DFT results

Calculations on Ba₂YCu₄O₈ in Cmmm, No. 65 with r2SCAN meta-GGA yield a mean phonon frequency (Ba) of 106 cm-1, a mean phonon frequency (Y) of 167 cm-1, a mean phonon frequency (Cu) of 226 cm-1 and a mean phonon frequency (O) of 367 cm-1.
With r2SCAN meta-GGA, we obtain for La₂CrRh₃As₄ in P4̄m2, No. 115 a shear modulus of 51.2 GPa, a Young's modulus of 135 GPa, a Poisson ratio of 0.32, a density of 8.23 g/cm³, a hydrostatic bulk modulus of 123 GPa and a universal anisotropy index of 0.16.
Calculations on a N vacancy defect in Ca₃Ga₂N₄ in C2/c, No. 15 (8f lattice site located at 0.12, 0.33, 0.02) with HSE06 hybrid DFT (remark: further charges may be stable) yield a transition level above valence band (+3/+2) of 0.20 eV, a transition level below conduction band (+3/+2) of 2.98 eV, a transition level above valence band (+2/+1) of 0.51 eV, a transition level below conduction band (+2/+1) of 2.67 eV, a transition level above valence band (+1/-1) of 2.55 eV and a transition level below conduction band (+1/-1) of 0.63 eV.
Calculations on Y3CuSiS7 in P63 (at 600 K) with r2SCAN meta-GGA yield a lattice thermal conductivity within one 100 nm grain (a) of 0.94 W/(m K), a lattice thermal conductivity within one 100 nm grain (b) of 0.94 W/(m K) and a lattice thermal conductivity within one 100 nm grain (c) of 1.2 W/(m K).
Calculations on LaInBi₃ in P2₁/m, No. 11 with r2SCAN+rVV10 yield an energy of formation of -0.43 eV per atom.
Calculations on CuCoTiS4 in Imma with r2SCAN meta-GGA yield a bulk over shear modulus of 2.42, a longitudinal sound speed of 6.25 km/s, a transverse sound speed of 3.23 km/s, a mean sound speed of 3.62 km/s, a Debye temperature of 423 K and a minimum lattice thermal conductivity of 1.1 W/(m K).
With r2SCAN meta-GGA, we obtain for Li interstitial migration in TiO₂ in I4₁/amd, No. 141 (anatase, 1+ charge state) a migration barrier (in all three dimensions) of 0.56 eV.
Calculations on electrons in La2AuAs2O in C2/m with r2SCAN + SOC (remark: The undoped crystal's own electrons and holes change the coefficient by 10 μV/K or more up to 10¹⁹ per cm³ at 300 K, up to 10²⁰ at 600 K and up to 10²⁰ at 900 K, and the second set's often at heavier doping and lower temperature too. Those values hang on the gap, and on giving electrons and holes the same relaxation time. r2SCAN usually makes a gap too narrow. HSE06 gives these bands a gap of 0.27 eV) yield a Seebeck coefficient at 900 K (doping 1e+18 per cm³) of -3 μV/K, a Seebeck coefficient at 900 K (doping 1e+19 per cm³) of -21 μV/K, a Seebeck coefficient at 900 K (doping 1e+20 per cm³) of -142 μV/K and a Seebeck coefficient at 900 K (doping 1e+21 per cm³) of -91 μV/K.
With r2SCAN meta-GGA, we obtain for Sr₂AuIn₇ in P4mm, No. 99 a colour CIELAB (L*) of 83, a colour CIELAB (a*) of 1, a colour CIELAB (b*) of -1 and a colour CIELAB (C*) of 2.
Calculations on amorphous Nb₀.₆₉Ta₀.₁₈Ti₀.₁₃O₂.₄₃₅ with r2SCAN+rVV10 (remark: a learned potential made the glass; the cells have voids) yield a Cahill-Pohl minimum thermal conductivity at 300 K of 0.80 W/(m K), a Cahill-Pohl minimum thermal conductivity at high temperature of 0.87 W/(m K), a longitudinal speed of sound of 4.35 km/s and a transverse speed of sound of 2.44 km/s.
With r2SCAN meta-GGA, we obtain for La₂ThB₂N₄ in Immm, No. 71 a volume of 13.9 Å³ per atom.
With r2SCAN with HSE06 band edges, we obtain for a S dopant on an O site in Rh₂O₃(II) (defect on 8d at 0.15, 0.11, 0.39, under the growth conditions where it forms most easily) a formation energy with Fermi level in mid gap of 1.13 eV.
Calculations on ErYCBr₂ in P3m1, No. 156 with r2SCAN+rVV10 yield a hole mass (in the ab plane) of 1.4 m_e and a hole mass (along c) of 24 m_e.
Calculations on Na₂CN₂ in C2/m, No. 12 with r2SCAN meta-GGA yield a volume of 12.8 Å³ per atom.
Calculations on VTaCO in P6̄m2, No. 187 with DFT-LDA yield a density of states within about 0.2 eV of the Fermi level of 0.711 states/eV per atom and a mean Fermi velocity of 3.007 10⁵ m/s.
With r2SCAN meta-GGA, we obtain for HoAu₂Si₂ in I4/mmm, No. 139 a states at the Fermi level per eV per atom of its element (Ho 5d) of 0.37, a states at the Fermi level per eV per atom of its element (Au 5d) of 0.073 and a states at the Fermi level per eV per atom of its element (Si 3p) of 0.21.
With HSE06 hybrid DFT, we obtain for MgBe₃Se₄ in P4̄3m, No. 215 ((001) plane strained biaxially by +3%, remaining dimensions unchanged) a mean distance to the nearest neighbour of 2.340 Å, a shortest distance from Be to its first shell of neighbours of 2.311 Å and a longest distance from Be to its first shell of neighbours of 2.321 Å.
With r2SCAN+rVV10, we obtain for TiIrSe₄ in C2/m, No. 12 a states at the Fermi level of 0.47 per eV per atom.
Calculations on Sc₂Te₃ in P3̄1c, No. 163 (600 K) with r2SCAN+rVV10 yield a lattice thermal conductivity of 1.7 W/(m K), an isotopically pure lattice thermal conductivity of 1.7 W/(m K), a lattice thermal conductivity in 100 nm grains of 1.3 W/(m K), a lattice thermal diffusivity of 1.2 mm²/s, an isochoric heat capacity of 1.37 MJ/(m³ K) and a heat capacity weighted anharmonic linewidth percent of frequency of 3.6.
Calculations on La₂Ir₇ in P6₃/mmc, No. 194 with r2SCAN meta-GGA yield a states at the Fermi level per eV per atom of its element (La 5d) of 0.26, a states at the Fermi level per eV per atom of its element (La 4f) of 0.067 and a states at the Fermi level per eV per atom of its element (Ir 5d) of 0.91.
Calculations on hole transport in CsAgCl₂ in P4/nmm, No. 129 with HSE06 + SOC yield a highest power factor over relaxation time (300 K) of 16 ×10¹⁰ W/(m K² s), a highest power factor over relaxation time (600 K) of 31 ×10¹⁰ W/(m K² s) and a highest power factor over relaxation time (900 K) of 44 ×10¹⁰ W/(m K² s).
Calculations on FePdB2 in Imma (spins ferromagnetic) with r2SCAN meta-GGA (remark: doubtful: it includes the strain energy of another functional's geometry) yield an energy of formation of 0.00 eV per atom.
Calculations on BaN2 in I4/mmm with r2SCAN meta-GGA yield a net moment of 0.00 μB per atom.
Calculations on K₃Sr₂UO₆ in C2/m, No. 12 with r2SCAN+U shifted to the HSE06 gap yield a refractive index at 589 nm (perpendicular to the ab plane) of 1.78, a refractive index at 589 nm (along b) of 1.83 and a refractive index at 589 nm (along a) of 1.83.
With DFT (PBEsol), we obtain for Ba2Sc2O5 in P4/mmm a shear modulus of 48 GPa and a Young's modulus of 127 GPa.
With r2SCAN meta-GGA, we obtain for In₃S₄ in P2₁/m, No. 11 (spin polarization neglected) a density of 4.92 g/cm³, a cohesive energy of 3.39 eV/atom and a states at Fermi level of 0.19 per eV per atom.
With HSE06 hybrid DFT, we obtain for InAl5As3Bi3 in P3m1 (on the lattice of InAl5As3Sb3) a computed band gap of 0.39 eV.
Calculations on AgCu in P4/nmm, No. 129 with optB86b-vdW yield an energy of formation of 0.06 eV per atom.
In the lab, AlB2 (P6/mmm) shows a density of 3.16 g/cm³. Calculations on AlB₂ in P6/mmm, No. 191 with r2SCAN meta-GGA yield a density of 3.18 g/cm³, an energy above competing phases of 18 meV/atom, a cohesive energy of 5.37 eV/atom and a states at Fermi level of 0.12 per eV per atom.
Calculations on TlICl in I4/mmm, No. 139 with r2SCAN+rVV10 yield an energy of formation of -0.80 eV per atom.
When Zr3N4 (I-43d) is measured, the band gap is 1.6 eV (cubic Th3P4 type, direct; spectroscopy combined with theory, soft X-ray spectroscopy). With HISS, we obtain for c-Zr₃N₄ (r²SCAN-relaxed geometry) a computed least direct gap of 2.06 eV.
Calculations on IrSbTe₄ in Pc, No. 7 with r2SCAN+rVV10 yield a net moment of 0.00 μB per atom.